DFT results

r²SCAN predicts that Cu₃Se₄ (C2/m, #12) has a mean atomic volume of 19 Å³ per atom.
r²SCAN gives ScHfZn2 (P4/mmm) (remark: metallic, and in good metals electrons carry most of the heat) a ratio of bulk to shear moduli (K/G) of 2.13, a vl of 4.48 km/s, a sound velocity vT (shear mode) of 2.41 km/s, a Debye velocity of 2.69 km/s, a Debye temp. of 305 K and a minimum lattice contribution to the thermal conductivity of 0.75 W/(m·K).
r²SCAN predicts that Al₄InPSb₄ (Cm, #8) has a lowest optical-branch frequency at the BZ center (negative for an imaginary mode) of 45.78 cm^-1.
r²SCAN gives Cu₄La₅Zn (P4/mmm, #123) a Fermi-level DOS projected onto La 5d orbitals (per eV per La atom) of 1.09, a Fermi-level DOS projected onto La 4f orbitals (per eV per La atom) of 0.12, a Fermi-level DOS projected onto Cu 3d orbitals (per eV per Cu atom) of 0.12 and a Fermi-level DOS projected onto Zn 3d orbitals (per eV per Zn atom) of 0.027.